Calculated properties

PBEsol run on tetragonal AgNaS in P4/nmm (remark: doubtful) finished: softest optical mode frequency at q = 0 (negative if unstable) = 27.91 cm-1
r2SCAN run on orthorhombic SnBa2O4 in Pbam finished: softest optical mode frequency at q = 0 (negative if unstable) = 66.40 cm-1, orientation-averaged phonon thermal conductivity at room temperature = 5.218 W m⁻¹ K⁻¹, isotropic average of the lattice thermal conductivity tensor at room temperature in the absence of isotopic disorder = 5.238 W m⁻¹ K⁻¹
PBEsol run on rhombohedral Ru2Mo3Cr in R-3m, biaxially strained by +2.4% in the (11-20) plane, cell otherwise fixed finished: softest optical mode frequency at q = 0 (negative if unstable) = 71.90 cm-1
r2SCAN run on orthorhombic AuCuPd2V6 in Amm2, uniaxial [001] strain of -1% finished: softest optical mode frequency at q = 0 (negative if unstable) = 74.23 cm-1